{"compound": "ordered CaAl₁.₅Ga₀.₅B₂O₇", "space_group": "No. 146", "method": "PBEsol", "formation energy referenced to the R3̄c phases of CaAl₂B₂O₇ and CaGa₂B₂O₇ [meV per atom]": -0.609}